DFT results

r²SCAN gives YAl2Si2 (No. 164) an electrical resistivity along the a axis at 300 K of 10 micro-ohm cm and a resistivity parallel to c at 300 K of 110 micro-ohm cm.
r²SCAN predicts that Ca2Pt3Zn (No. 166) has an electrical resistivity along the a axis at 300 K of 18 micro-ohm cm and a resistivity parallel to c at 300 K of 11 micro-ohm cm.
r²SCAN gives SrPtSb (No. 187) an electrical resistivity along the a axis at 300 K of 18 micro-ohm cm and a resistivity parallel to c at 300 K of 110 micro-ohm cm.
r²SCAN gives ScMo2AlC2 (No. 194) an electrical resistivity along the a axis at 300 K of 77 micro-ohm cm and a resistivity parallel to c at 300 K of 97 micro-ohm cm.
PBEsol + SOC predicts that NiAs-type IrSn has an electrical resistivity along the a axis at 300 K of 10 micro-ohm cm and a resistivity parallel to c at 300 K of 24 micro-ohm cm.
PBEsol + SOC gives ScTe2 (No. 71) an electrical resistivity along the a axis at 300 K of 84 micro-ohm cm, a b-axis resistivity at 300 K of 14 micro-ohm cm and a resistivity parallel to c at 300 K of 260 micro-ohm cm.
PBEsol gives Co3NiPt4 (I4/mmm) an electrical resistivity along the a axis at 300 K of 4.1 micro-ohm cm and a resistivity parallel to c at 300 K of 5.3 micro-ohm cm.
PBEsol gives CrPt8 (No. 139) an electrical resistivity along the a axis at 300 K of 13 micro-ohm cm and a resistivity parallel to c at 300 K of 12 micro-ohm cm.
r²SCAN gives ScZrSnC (No. 186) an electrical resistivity along the a axis at 300 K of 12 micro-ohm cm and a resistivity parallel to c at 300 K of 200 micro-ohm cm.
r²SCAN gives SrMg2Pd (No. 63) an electrical resistivity along the a axis at 300 K of 18 micro-ohm cm, a b-axis resistivity at 300 K of 27 micro-ohm cm and a resistivity parallel to c at 300 K of 12 micro-ohm cm.